Computed values

With r²SCAN, we obtain for Nb4CrC2S4 in P2/m, no. 10 a DOS at EF of 0.37 per eV per atom.
With r2SCAN+U+rVV10, we obtain for CoKBr4 in Fddd, no. 70 a net magnetic moment μ of 0.00 Bohr magnetons per atom.
With DFT-LDA, we obtain for an iridium dopant on a silicon site in β-cristobalite SiO2 in I-42d, no. 122 (25% Ir-doped) a total magnetization of the cell of 0.998 μ_B and a largest on-site spin moment of 0.583 μ_B.
With r²SCAN, we obtain for a (101)-oriented surface of Fe3Cu2Sr4O8Se2 in I4/mmm, no. 139 (terminated by 2 Sr over 2 O) a work function of 2.21 eV.
With r2SCAN+rVV10 with HSE06 band edges, we obtain for Zr on Sc's site in Sc2TeS2 in Immm (remark: further charges may be stable) a number of unpaired electrons (q = +1) of 0.00 and a number of unpaired electrons (q = 0) of 1.
Calculations on C16H14BrNO2 in P21, no. 4 with r2SCAN+rVV10 yield an average Bader charge of C of 0.18 e, an average Bader charge of H of 0.06 e, an average Bader charge of O of -1.16 e, an average Bader charge of N of -1.30 e and an average Bader charge of Br of -0.09 e.
With SevenNet-l3i5 (machine-learned potential), we obtain for La4AsSe2S in Fmmm, no. 69 a ΔHf of -1.97 eV per atom.
With r²SCAN, we obtain for the (211) surface of Ga15AlN16 in Im-3m a surface energy σ of 1.54 J m⁻².